Computed values

r2SCAN+rVV10 run on I4/mmm VNi3(001) on Pnma Ni2Si(001) finished: work of separation W_sep = 4.72 J/m², shortest distance across the interface = 2.29 angstrom, Φ(VNi₃) − Φ(Ni₂Si) = 0.24 eV